{"formula": "CsCr2ZrO8", "sg": "P-3m1", "xc": "r2SCAN+U", "cell volume (Z = 1) [Å³]": 225.1}
{"formula": "MgTiAg4", "sg": "Cmmm", "xc": "DFT-PBEsol", "conventional cell volume [Å³]": 200.3, "number of formula units Z": 2, "volume per atom [Å³]": 16.69}
{"formula": "Ca2RuSnO6", "sg": "P4/mmm", "xc": "MACE-MPA-0 (machine-learned potential)", "unit cell volume (Z = 1) [Å³]": 128.9, "volume per atom [Å³]": 12.89}
{"formula": "CdSiP2 (cadmium silicon phosphide)", "sg": "Pna21", "xc": "DFT-PBEsol", "cell volume V (16 atoms) [Å³]": 335.3}
{"formula": "Mo2AsP", "sg": "Pmm2", "xc": "DFT-r2SCAN", "cell volume V [Å³]": 183.7, "number of formula units Z": 3, "volume per atom [Å³]": 15.31}
{"formula": "Sr3Ag2Mg2P4", "sg": "P-3m1", "xc": "OFR2", "unit cell volume [Å³]": 251.2, "number of atoms in the cell": 11, "volume per atom [Å³]": 22.84}
{"formula": "Ba2Sr2Bi2S", "sg": "I4/mmm", "xc": "r2SCAN+rVV10", "unit cell volume (14 atoms) [Å³]": 556.9}
{"formula": "YAlO2S", "sg": "P4mm", "xc": "DFT-r2SCAN", "unit cell volume [Å³]": 72.95, "number of atoms in the cell": 5}